DFT results

Formula  Symmetry  Case  Functional  Remark  Result
monoclinic lead zirconium oxide  P2_1/c, monoclinic  (110) slab, thickness t = 8.7 Å  LDA  doubtful: it includes the strain energy of another functional's geometry  surface energy 0.99 J/m²
cubic La2O4Sr  Fd-3m, cubic  mobile holes (h⁺)  HSE06 with spin–orbit coupling  -  highest power factor over relaxation time (300 K) 19 ×10¹⁰ W/(m K² s); highest power factor over relaxation time (600 K) 20 ×10¹⁰ W/(m K² s); highest power factor over relaxation time (900 K) 19 ×10¹⁰ W/(m K² s)
arsenic telluride (001)/HfGeTe4(010) stack  -  -  r²SCAN+rVV10  -  work of separation 0.25 J/m²; shortest distance across 3.26 Å; interface dipole 0.10 eV
monoclinic Mo2O7Sr3  C2/c, monoclinic  -  r²SCAN+U  -  largest atomic moment 1.02 μB; magnetisation 0.00 T; lead of parallel spins over the best other order -99 meV per magnetic atom
β-silver vanadium trioxide  Cm, monoclinic  Tm substitutional on Ag, 2a site at (0.3, 0, 0.91)  r²SCAN with HSE06 band edges  further charges may be stable; 4f levels left out  transition level above valence band (+2/+1) 1.96 eV; transition level below conduction band (+2/+1) 0.90 eV; transition level above valence band (+1/0) 2.11 eV; transition level below conduction band (+1/0) 0.74 eV
hexagonal Rh3Ta  P6_3/mmc, hexagonal  -  HSE06  doubtful: it includes the strain energy of another functional's geometry  formation energy -0.76 eV per atom
orthorhombic La3MnS6  Cmc2_1, orthorhombic  evaluated at temperature T = 300 K  r²SCAN+rVV10  -  median free path (heat carriers) 39 nm; median speed (heat carriers) 2.1 km/s; median lifetime (heat carriers) 13 ps
tetragonal SiW  P4/nmm, tetragonal  -  vdW-DF-C09  -  density of states within about 0.4 eV of the Fermi level 0.284 states/eV per atom